{"formula": "triclinic C5H5NO3", "sg": "P-1, No. 2", "xc": "LDA", "remark": "doubtful: it includes the strain energy of another functional's geometry", "ΔEf [eV/atom]": -0.5}
{"formula": "monoclinic AgBrCl", "sg": "P2_1/m, No. 11", "xc": "vdW-DF3-opt2", "remark": "doubtful: it includes the strain energy of another functional's geometry", "ΔEf [eV/atom]": -0.5}
{"formula": "In4AlSb3P2", "sg": "Cm", "xc": "r2SCAN+D3(BJ)", "ΔEf [eV/atom]": -0.3}
{"formula": "tetragonal WTi2P2", "sg": "P4/mbm, No. 127", "xc": "PET-OMAD-S (machine-learned potential)", "ΔEf [eV/atom]": -1.0}
{"formula": "orthorhombic PuKTeCl2", "sg": "Cmcm, No. 63", "xc": "r2SCAN+rVV10", "ΔEf [eV/atom]": -2.0}
{"formula": "cubic Zn3KRb4F12", "sg": "Im-3m, No. 229", "xc": "r2SCAN", "ΔEf [eV/atom]": -2.7}
{"formula": "rhombohedral Al2Cu3Mg2", "sg": "R-3m, No. 166", "xc": "r2SCAN", "ΔEf [eV/atom]": -0.2}
{"formula": "Na2CuMnO4", "sg": "P2/m", "xc": "r2SCAN+U", "ΔEf [eV/atom]": -1.6}
{"formula": "orthorhombic IrNiCrV", "sg": "Pmmm, No. 47", "xc": "r2SCAN", "ΔEf [eV/atom]": -0.3}
{"formula": "kalistrontite (K2SrS2O8)", "xc": "r2SCAN", "ΔEf [eV/atom]": -2.2}
{"formula": "KAg3Cl4", "sg": "I-42m", "xc": "r2SCAN+rVV10", "ΔEf [eV/atom]": -1.0}
{"formula": "monoclinic Sc4PTe2S", "sg": "P2/m, No. 10", "xc": "r2SCAN", "ΔEf [eV/atom]": -1.7}